{"compound": "CdNa2Pb", "space_group": "F-43m, cubic", "method": "PBE", "conventional cell volume (Z = 4) [Å³]": 422.7}
{"compound": "La2O6SrTa", "space_group": "R-3, rhombohedral", "method": "SevenNet-l3i5 (machine-learned potential)", "conventional cell volume (hexagonal axes) [Å³]": 481.0, "number of formula units Z": 3, "volume per atom [Å³]": 16.03}
{"compound": "NaCuO2", "space_group": "Fd-3m", "method": "r²SCAN+U", "conventional cell volume [Å³]": 635.5, "number of formula units Z": 16}
{"compound": "CaSn2", "space_group": "P-3m1, trigonal", "method": "PET-MAD-S 1.6 (machine-learned potential)", "conventional cell volume (3 atoms) [Å³]": 90.00}
{"compound": "AgHg2AlS4", "space_group": "I-42m", "method": "PBEsol", "conventional cell volume [Å³]": 367.9, "number of atoms in the cell": 16}
{"compound": "MgSe", "space_group": "P63mc, hexagonal", "method": "LDA", "conventional cell volume [Å³]": 508.3, "number of atoms in the cell": 20}
{"compound": "AgMgO6SSe", "space_group": "Cm, monoclinic", "method": "SevenNet-l3i5 (machine-learned potential)", "conventional cell volume (20 atoms) [Å³]": 310.9, "volume per atom [Å³]": 15.55}
{"compound": "NiSi2Sb", "space_group": "P3m1", "method": "r²SCAN+rVV10", "conventional cell volume [Å³]": 1485, "number of formula units Z": 20}